DFT results

r2SCAN+rVV10 predicts that Ce$_{2}$CaCs$_{2}$Se$_{6}$ (space group C2/m) has an E$_{hull}$ of 46 meV atom⁻¹, an atomisation energy per atom of 4.48 eV atom⁻¹ and a D$_{calc}$ of 4.48 g cm⁻³.
r2SCAN meta-GGA predicts that Sc$_{3}$AsO$_{7}$ (space group C222$_{1}$) has an E$_{hull}$ of 18 meV atom⁻¹, an atomisation energy per atom of 6.25 eV atom⁻¹ and a D$_{calc}$ of 4.57 g cm⁻³.
r2SCAN+U gives NpFeCdO$_{6}$ (space group P4$_{2}$nm) an E$_{hull}$ of 91 meV atom⁻¹, a D$_{calc}$ of 7.26 g cm⁻³ and an E$_{form}$ (SOC) of -2.144 eV atom⁻¹.
r2SCAN+U gives ordered Sr$_{2}$CuW$_{0.2}$Mo$_{0.8}$O$_{6}$ (space group C2/m) an E$_{hull}$ of 31 meV atom⁻¹ and a D$_{calc}$ of 6.02 g cm⁻³.
r2SCAN+rVV10 predicts that SnAg$_{2}$SrSe$_{2}$S$_{2}$ (space group C2) has an E$_{hull}$ of 25 meV atom⁻¹, an atomisation energy per atom of 3.75 eV atom⁻¹, a D$_{calc}$ of 5.36 g cm⁻³ and an E$_{form}$ (SOC) of -0.833 eV atom⁻¹.
r2SCAN meta-GGA gives ordered In$_{0.5}$Al$_{0.5}$F$_{2}$ (space group P4/mmm) an E$_{hull}$ of 43 meV atom⁻¹, an atomisation energy per atom of 4.75 eV atom⁻¹ and a D$_{calc}$ of 4.32 g cm⁻³.
r2SCAN+rVV10 gives ScTl$_{2}$Cl$_{5}$ (space group Cmcm) an E$_{hull}$ of 99 meV atom⁻¹, an atomisation energy per atom of 3.74 eV atom⁻¹, a D$_{calc}$ of 3.92 g cm⁻³ and an E$_{form}$ (SOC) of -1.757 eV atom⁻¹.
r2SCAN meta-GGA gives Ba2YF7 (space group Pnma) an E$_{hull}$ of 113 meV atom⁻¹, an atomisation energy per atom of 5.66 eV atom⁻¹ and a D$_{calc}$ of 4.15 g cm⁻³.
r2SCAN+rVV10 gives CH3OSCl (space group P21/c) an E$_{hull}$ of 264 meV atom⁻¹, an atomisation energy per atom of 3.56 eV atom⁻¹ and a D$_{calc}$ of 1.79 g cm⁻³.
r2SCAN+rVV10 gives ErLa$_{2}$K$_{3}$Se$_{6}$ (space group C2/m) (remark: 4f levels left out) an E$_{hull}$ of 9 meV atom⁻¹ and a D$_{calc}$ of 4.70 g cm⁻³.
r2SCAN+U predicts that CaV5O7 (space group P21/c) has an E$_{hull}$ of 17 meV atom⁻¹ and a D$_{calc}$ of 4.99 g cm⁻³.
r2SCAN+U gives ZnFeAlO4 (space group Imma) an E$_{hull}$ of 13 meV atom⁻¹ and a D$_{calc}$ of 4.99 g cm⁻³.
r2SCAN meta-GGA predicts that MgTeO$_{4}$ (space group Pnc2) has an E$_{hull}$ of 21 meV atom⁻¹, an atomisation energy per atom of 4.31 eV atom⁻¹, a D$_{calc}$ of 5.45 g cm⁻³ and an E$_{form}$ (SOC) of -1.742 eV atom⁻¹.
r2SCAN meta-GGA gives Hg$_{4}$CaF$_{10}$ (space group I4/m) an E$_{hull}$ of 0.0 meV atom⁻¹, an atomisation energy per atom of 2.99 eV atom⁻¹, a D$_{calc}$ of 8.12 g cm⁻³ and an E$_{form}$ (SOC) of -2.121 eV atom⁻¹.
r2SCAN+U predicts that VBa$_{2}$RbF$_{8}$ (space group P2/m) has an E$_{hull}$ of 97 meV atom⁻¹ and a D$_{calc}$ of 4.41 g cm⁻³.
r2SCAN+rVV10 predicts that HgCaCsCl$_{5}$ (space group C2/c) has an E$_{hull}$ of 60 meV atom⁻¹, an atomisation energy per atom of 3.23 eV atom⁻¹, a D$_{calc}$ of 3.57 g cm⁻³ and an E$_{form}$ (SOC) of -1.939 eV atom⁻¹.
r2SCAN+U gives TlNiPuF6 (space group P-31c) an E$_{hull}$ of 139 meV atom⁻¹ and a D$_{calc}$ of 6.14 g cm⁻³.
r2SCAN+U predicts that ZnCoTiP$_{3}$O$_{12}$ (space group R3c) has an E$_{hull}$ of 35 meV atom⁻¹ and a D$_{calc}$ of 3.53 g cm⁻³.
r2SCAN+rVV10 gives UCaK$_{2}$S$_{4}$ (space group P2/m) an E$_{hull}$ of 0.0 meV atom⁻¹, an atomisation energy per atom of 4.73 eV atom⁻¹ and a D$_{calc}$ of 3.83 g cm⁻³.
r2SCAN+U gives CoSn$_{2}$V$_{3}$P$_{6}$O$_{24}$ (space group P1) an E$_{hull}$ of 76 meV atom⁻¹, a D$_{calc}$ of 3.71 g cm⁻³ and an E$_{form}$ (SOC) of -2.316 eV atom⁻¹.
r2SCAN meta-GGA predicts that Zr2NiPtSn2 (space group Pm) has an E$_{hull}$ of 16 meV atom⁻¹, an atomisation energy per atom of 5.64 eV atom⁻¹, a D$_{calc}$ of 9.14 g cm⁻³ and an E$_{form}$ (SOC) of -0.936 eV atom⁻¹.
r2SCAN meta-GGA predicts that Li7NpO6 (space group R3) has an E$_{hull}$ of 35 meV atom⁻¹, an atomisation energy per atom of 4.69 eV atom⁻¹, a D$_{calc}$ of 4.50 g cm⁻³ and an E$_{form}$ (SOC) of -2.360 eV atom⁻¹.
r2SCAN meta-GGA predicts that Ag2As2O7 (space group C2/m) has an E$_{hull}$ of 51 meV atom⁻¹, an atomisation energy per atom of 3.71 eV atom⁻¹ and a D$_{calc}$ of 5.16 g cm⁻³.
r2SCAN meta-GGA gives RbLuSe$_{2}$O$_{8}$ (space group P$\bar{3}$) an E$_{hull}$ of 0.0 meV atom⁻¹, an atomisation energy per atom of 4.42 eV atom⁻¹ and a D$_{calc}$ of 4.35 g cm⁻³.